r²SCAN with HSE06 band edges run on wurtzite BeO (P63mc), O vacancy (remark: further charges may be stable) finished: unpaired-spin count for q = +2 = 0.00, unpaired-spin count for q = +1 = 1, unpaired-spin count for q = 0 = 0.00, unpaired-spin count for q = -2 = 0.00
r²SCAN run on AlRhZrMg (F-43m) finished: electron Fröhlich parameter α_e = 0.484, electron polaron binding energy E_p = 14 meV, electron polaron effective mass = 0.92 m₀, Fröhlich electron-phonon coupling parameter for holes = 0.516, hole polaron binding energy = 14 meV, polaronic hole mass = 1.2 m₀
LDA run on HgTeSe2 (C2/m) (remark: doubtful: the gap is so narrow that the bands may be inverted) finished: conduction-band effective mass = 0.23 m₀
r²SCAN+rVV10 run on ZrP (Fm-3m) finished: theoretical energy gap = 0.00 eV
r²SCAN run on Mg4InSn4 (I4/m) finished: imaginary part of the dielectric constant due to interband transitions at 0.5 eV = 161, imaginary part of the dielectric constant due to interband transitions at 0.75 eV = 109, imaginary part of the dielectric constant due to interband transitions at 1 eV = 71, imaginary part of the dielectric constant due to interband transitions at 1.25 eV = 57, imaginary part of the dielectric constant due to interband transitions at 1.5 eV = 38, imaginary part of the dielectric constant due to interband transitions at 2 eV = 19
HSE06 run on PdAgKF6 (P312) finished: theoretical energy gap = 2.84 eV
r²SCAN run on Cr4NiZnS8 (F-43m), neutral chromium monovacancy (VCr), Cr-rich finished: formation energy of the unrelaxed defect = 5.41 eV, change in net magnetic moment = -6 Bohr magnetons
PBEsol run on ilmenite NbLiO3, +1% biaxial strain in the (11-20) plane finished: lowest Γ-point phonon frequency excluding acoustic modes (imaginary reported as negative) = 164.7 1/cm
r²SCAN run on α-TeO2 (P41212), at 600 K finished: frequency below which phonons contribute 50% of κ_L = 51 1/cm, frequency below which phonons contribute 90% of κ_L = 295 1/cm
r²SCAN run on Tb4N2Se3 (C2/m), at 600 K finished: phonon thermal conductivity in the a direction inside one 100 nm grain = 1.4 W m-1 K-1, grain-interior phonon thermal conductivity parallel to b at 100 nm grain size = 2.6 W m-1 K-1, single-grain lattice thermal conductivity κ_l (c axis, 100 nm grain) = 1.5 W m-1 K-1
PET-OMAD-S (machine-learned potential) run on Pt2Cd2SiGe (Pmc21) (remark: doubtful: it relaxed to a cell whose proportions differ from the given one's by over 8%) finished: G_VRH = 29.69 GPa, isotropic Young's modulus in the Voigt–Reuss–Hill (VRH) scheme = 82.56 GPa, largest normal-mode wavenumber at the simulation cell's Brillouin-zone center = 316.0 1/cm, excess enthalpy over a mechanical mixture of Pnma CdPtSi and Pnma CdPtGe = 0.116 meV atom⁻¹, Voigt-Reuss-Hill Poisson ratio ν_VRH = 0.390, aggregate compressional wave velocity V_P = 3.759 km/s
r²SCAN run on vysotskite (PdS) (P42/m), at 600 K finished: percentage ratio of third-order to harmonic forces under classical thermal sampling = 21, percent of heat-carrying phonon scattering due to four-phonon processes = 21, off-diagonal contribution to lattice thermal conductivity in percent = 2